Crystal	Symmetry	Theory	Remark	Result
Sr2BiFeO5	Cmc2_1	r2SCAN+U	-	computed least direct gap 2.60 eV; computed band gap with spin-orbit coupling 2.51 eV
Np2SnCl8	C2/m	DFT-HSE06	-	computed least direct gap 3.13 eV
γ-Na2B4O7	-	DFT-r2SCAN	-	computed least direct gap 5.60 eV
ZnInGaSe4	I-4	r2SCANh	-	computed least direct gap 2.28 eV; computed band gap with spin-orbit coupling 2.14 eV; density 5.24 g/cm³; energy above competing phases 4 meV/atom
Ba3PaPu2O9	C2/m	DFT-HSE06	-	computed least direct gap 0.92 eV
Sm3CBr5	P-1	r2SCAN+rVV10	4f levels left out	computed least direct gap 0.61 eV
Cu2CrO4	I4_1/amd	r2SCAN+U	-	computed least direct gap 0.14 eV
RbGeSbTe3	P2_1/m	DFT-HSE06	-	computed least direct gap 1.25 eV; computed band gap with spin-orbit coupling 0.93 eV; computed least direct gap with spin-orbit coupling 1.19 eV
LiLa2CuO2Se2	P-4m2	DFT-HSE06	-	computed least direct gap 3.06 eV; computed band gap with spin-orbit coupling 2.97 eV
CdPtF6	P-31c	DFT-HSE06	-	computed least direct gap 4.44 eV; computed band gap with spin-orbit coupling 4.20 eV; computed least direct gap with spin-orbit coupling 4.28 eV
CdSeO4	Pmn2_1	DFT-HSE06	-	computed least direct gap 4.35 eV; computed band gap with spin-orbit coupling 4.23 eV
Rb3(B12H12)I	R-3m	DFT-HSE06	-	computed least direct gap 5.80 eV; computed band gap with spin-orbit coupling 5.53 eV; computed least direct gap with spin-orbit coupling 5.54 eV